TiV [I4_1/amd]; DFT (PBEsol); unit cell volume 233.3 Å³; number of atoms in the cell 16
Ge9N10 [P6_3/m]; r2SCAN meta-GGA; unit cell volume 590.5 Å³; number of atoms in the cell 38
Hf2ZrO5Se [P2_1/c]; r²SCAN+rVV10; unit cell volume (36 atoms) 444.6 Å³
La2Ti5O13 [Pba2]; r2SCAN meta-GGA; unit cell volume (40 atoms) 459.2 Å³
Ni(VO)2(PO4)2 [P2_1/c]; r²SCAN+U; unit cell volume 336.9 Å³; number of formula units Z 2
Be4SeS3 [P-43m]; revPBE+D3(BJ); cell volume (8 atoms) 115.2 Å³
MgCd3STe3 [P3m1]; HSE06 hybrid DFT; unit cell volume 256.9 Å³; number of formula units Z 1; volume per atom 32.12 Å³
Y2ZrIr3 [P-3m1]; HSE06 hybrid DFT; unit-cell volume 114.5 Å³; number of formula units Z 1
In3TeSeS [Cm]; SevenNet-0+D3(BJ) (machine-learned potential); unit cell volume 726.3 Å³; number of formula units Z 4
In2Al4P3As3 [Cm]; MACE-MPA-0 (machine-learned potential); unit cell volume (Z = 2) 570.8 Å³
Sc15IrGe32 [Cm]; r2SCAN meta-GGA; unit cell volume (Z = 2) 1753 Å³
theta-Ni2Si; PET-OMat-S (machine-learned potential); volume of the unit cell 65.68 Å³; number of atoms in the cell 6
Sc2YAl2N5 [R3m]; r²SCAN0; volume of the unit cell (hexagonal axes) 318.9 Å³; number of atoms in the cell 30
CsRbSr2As2 [P4mm]; r2SCAN meta-GGA; conventional cell volume 244.3 Å³; number of formula units Z 1
Al3BP4 [Amm2]; revTPSS; volume of the conventional unit cell (Z = 2) 292.2 Å³
TlGaBi2 [P4/mmm]; DFT (PBEsol); volume of the conventional unit cell 110.8 Å³; number of formula units Z 1; volume per atom 27.70 Å³